Simulation summary

* ScHfN2 [C2/m]: DFT (r2SCAN) total magnetic moment per formula unit 0.00 μB
* TiTaPd2 [P4/mmm]: DFT (r2SCAN) total magnetic moment per formula unit 0.00 μB
* LiTaTeO6 [P2_1]: DFT (r2SCAN) total magnetic moment per formula unit 0.00 μB
* Rb2NaBiCl6 [Fm-3m]: r2SCAN+rVV10 total magnetic moment per formula unit 0.00 μB
* filled skutterudite PrFe4P12: MS2 (remark: 4f moments left out) total magnetic moment per formula unit 0.00 μB
* B2 CoHf [Pm-3m]: DFT (PBE) (remark: not the ground state) total magnetic moment per formula unit 0.00 μB
* MnFe4PdPt2 [Pmmm]: DFT (r2SCAN) (remark: another spin order may be lower) total magnetic moment per formula unit 16.96 μB
* Sb2Se2S [R-3m]: vdW-DF3-opt2 total magnetic moment per formula unit 0.00 μB
* EuAgTeF [P4/nmm]: SOGGA (remark: another spin order may be lower) total magnetic moment per formula unit 7.0 μB
* AgBe2AlO4 [P-3m1]: hybrid DFT (HSE06) total magnetic moment per formula unit 0.00 μB
* BaMn2Sb2 [I4/mmm]: optB86b-vdW (remark: in its own antiferromagnetic order) total magnetic moment per formula unit 0.00 μB
* Rb3Na2Ni2F12 [Cm]: r2SCAN+U (remark: the magnetic order is undecided) total magnetic moment per formula unit 1.00 μB
* Cu2NiSiO5 [C2/m]: DFT (r2SCAN) (remark: doubtful; other calculations of this phase find no net moment) total magnetic moment per formula unit 4.00 μB
* Nb2VS2Se4 [P3m1]: mBEEF (remark: another spin order may be lower) total magnetic moment per formula unit 1.04 μB
* FeCo2Ni2 [R3m]: DFT-LDA (remark: another spin order may be lower) total magnetic moment per formula unit 6.37 μB
* RbSrFe3O6 [P2_1]: r2SCAN+U total magnetic moment per formula unit 0.00 μB